{"formula": "HfZr2Ni4Bi4", "sg": "I-42m", "xc": "DFT (r2SCAN)", "hull distance [meV/atom]": 0.0, "atomisation energy per atom [eV/atom]": 4.55, "crystallographic density D_x [g/cm3]": 10.14, "formation energy per atom including spin-orbit coupling [eV/atom]": -0.373}